Compound  Space group  Functional  Energy of mixing from PdNiAuIn and PdNiCuIn in the Pmmm structure [meV/atom]
Pd$_{3}$Ni$_{3}$CuAu$_{2}$In$_{3}$  P-1, No. 2  DFT-HSE06  7.250